Computed values

Within r2SCAN, cubic RbBaPt<sub>4</sub> (space group F-43m) is found to have a density of 13.32 g/cm³, an energy above competing phases of 12 meV/atom, a cohesive energy of 4.81 eV/atom and a states at Fermi level of 0.29 per eV per atom.

NaCo4O8 (space group I4/m, tetragonal) was studied in r2SCAN, where its density equals 5.25 g/cm³, its energy above competing phases equals -33 meV/atom, its cohesive energy equals 4.62 eV/atom and its states at Fermi level equals 0.20 per eV per atom.

Within PBE, cubic GaMo<sub>4</sub>Te<sub>4</sub>Se<sub>4</sub> (space group F-43m) is found to have a density of 6.80 g/cm³, an energy above competing phases of 15 meV/atom, a cohesive energy of 4.15 eV/atom and a states at Fermi level of 1.02 per eV per atom.

Within r2SCAN, rhombohedral Li<sub>2</sub>In<sub>3</sub> (space group R-3m) is found to have a density of 5.39 g/cm³, an energy above competing phases of 104 meV/atom, a cohesive energy of 2.29 eV/atom and a states at Fermi level of 0.29 per eV per atom.

orthorhombic CuSi<sub>2</sub>P<sub>3</sub> (space group Cmc2<sub>1</sub>) (nonmagnetic calculation) was studied in r2SCAN, where its density equals 3.30 g/cm³ and its cohesive energy equals 4.16 eV/atom.

Within r2SCAN+rVV10, KAgF2 (space group Fd-3m) is found to have a density of 4.74 g/cm³ and a cohesive energy of 3.50 eV/atom.

Within r2SCAN, tetragonal LiBaTaO<sub>4</sub> (space group I-4) is found to have a density of 5.58 g/cm³, an energy above competing phases of 108 meV/atom and a cohesive energy of 6.27 eV/atom.

tetragonal LiBaInAs<sub>2</sub> (space group I-4m2) was studied in r2SCAN+rVV10, where its density equals 5.47 g/cm³, its energy above competing phases equals -55 meV/atom and its cohesive energy equals 3.50 eV/atom.

Within r2SCAN, orthorhombic MnVN<sub>2</sub> (space group Cmcm) is found to have a density of 6.24 g/cm³, an energy above competing phases of 94 meV/atom and a states at Fermi level of 0.13 per eV per atom.

Within PBE, tetragonal Ba<sub>2</sub>Au<sub>2</sub>O<sub>5</sub> (space group P4<sub>2</sub>/m) is found to have a density of 7.73 g/cm³ and a cohesive energy of 4.20 eV/atom.

monoclinic Hg<sub>3</sub>RhSe<sub>2</sub>F<sub>5</sub> (space group C2/m) was studied in r2SCAN+D4, where its density equals 8.39 g/cm³ and its energy above competing phases equals 65 meV/atom.

triclinic K<sub>9</sub>Rh<sub>2</sub>O<sub>9</sub> (space group P1) was studied in r2SCAN, where its density equals 3.09 g/cm³, its energy above competing phases equals 45 meV/atom and its cohesive energy equals 3.48 eV/atom.

Cs3TlF6 (space group Fm-3m) was studied in r2SCAN, where its density equals 4.94 g/cm³, its energy above competing phases equals 28 meV/atom and its cohesive energy equals 3.56 eV/atom.

monoclinic Ni<sub>3</sub>PdZn<sub>2</sub>B<sub>2</sub> (space group Cm) (nonmagnetic calculation) was studied in r2SCAN, where its density equals 8.58 g/cm³, its cohesive energy equals 4.43 eV/atom and its states at Fermi level equals 0.29 per eV per atom.

Within r2SCAN, orthorhombic RaNiSi (space group Pnma) is found to have a density of 6.60 g/cm³, an energy above competing phases of 11 meV/atom, a cohesive energy of 4.02 eV/atom and a states at Fermi level of 0.66 per eV per atom.

HCl (space group R-3c) was studied in r2SCAN+D4, where its density equals 1.54 g/cm³ and its energy above competing phases equals 19 meV/atom. When HCl (β, Fm-3m) is measured, the density is 1.47 g/cm³ (107 K).

tetragonal LiZnIn<sub>2</sub>P<sub>3</sub> (space group I-4m2) was studied in r2SCAN, where its density equals 4.39 g/cm³, its energy above competing phases equals 36 meV/atom and its cohesive energy equals 3.03 eV/atom.

Within r2SCAN, triclinic ScSiO<sub>2</sub>(PO<sub>4</sub>) (space group P1) is found to have a density of 2.52 g/cm³, an energy above competing phases of 159 meV/atom and a cohesive energy of 6.19 eV/atom.

ZrSnSe3 (space group R-3) was studied in r2SCAN+rVV10, where its density equals 5.41 g/cm³, its energy above competing phases equals 99 meV/atom and its cohesive energy equals 4.55 eV/atom.

orthorhombic Cr<sub>2</sub>F<sub>7</sub> (space group Imma) was studied in r2SCAN+U, where its density equals 3.27 g/cm³ and its energy above competing phases equals 26 meV/atom.

orthorhombic YMgSi (space group Pnma) was studied in r2SCAN, where its density equals 3.63 g/cm³, its energy above competing phases equals 64 meV/atom, its cohesive energy equals 4.09 eV/atom and its states at Fermi level equals 0.49 per eV per atom.

tetragonal NpCl<sub>4</sub> (space group I4<sub>1</sub>/amd) was studied in r2SCAN+rVV10, where its density equals 4.92 g/cm³, its energy above competing phases equals -67 meV/atom and its cohesive energy equals 4.21 eV/atom. Experiment gives NpCl4 (I41/amd) a density of 4.92 g/cm³.

Within r2SCAN, LuYSc2O6 (space group Pmc21) is found to have a density of 6.19 g/cm³, an energy above competing phases of 30 meV/atom and a cohesive energy of 7.19 eV/atom.

Within r2SCAN, hexagonal TiBe<sub>2</sub>P<sub>2</sub> (space group P6<sub>3</sub>/mmc) is found to have a density of 3.27 g/cm³, a cohesive energy of 4.39 eV/atom and a states at Fermi level of 0.124 per eV per atom.

Cs2MoF4 (space group P4/mmm) was studied in r2SCAN+U, where its density equals 4.05 g/cm³ and its energy above competing phases equals 137 meV/atom.

Within r2SCAN, KZn2F5 (space group Cmmm, orthorhombic) is found to have a density of 4.29 g/cm³, an energy above competing phases of 35 meV/atom and a cohesive energy of 3.73 eV/atom.

tetragonal PbTh<sub>2</sub>N<sub>2</sub> (space group I4/mmm) was studied in r2SCAN, where its density equals 9.71 g/cm³, its energy above competing phases equals -24 meV/atom, its cohesive energy equals 6.41 eV/atom and its states at Fermi level equals 0.46 per eV per atom.

tetragonal PtMoTe (space group P4/nmm) was studied in r2SCAN+rVV10, where its density equals 11.90 g/cm³, its energy above competing phases equals 389 meV/atom, its cohesive energy equals 4.85 eV/atom and its states at Fermi level equals 0.53 per eV per atom.

Within r2SCAN+U, Rb3Mn2Cl8 (space group Amm2) is found to have a density of 2.68 g/cm³, an energy above competing phases of 45 meV/atom and a states at Fermi level of 0.21 per eV per atom.

orthorhombic Pd<sub>2</sub>AuCdTl<sub>2</sub> (space group Cmmm) (nonmagnetic calculation) was studied in r2SCAN, where its density equals 11.71 g/cm³, its cohesive energy equals 3.00 eV/atom and its states at Fermi level equals 0.54 per eV per atom.

cubic Ba<sub>4</sub>Sn<sub>3</sub> (space group I-43d) was studied in r2SCAN+rVV10, where its density equals 5.19 g/cm³, its energy above competing phases equals 229 meV/atom, its cohesive energy equals 3.37 eV/atom and its states at Fermi level equals 1.17 per eV per atom.

Within PBE, rhombohedral GaAlO<sub>3</sub> (space group R3c) is found to have a density of 5.13 g/cm³ and a cohesive energy of 5.47 eV/atom.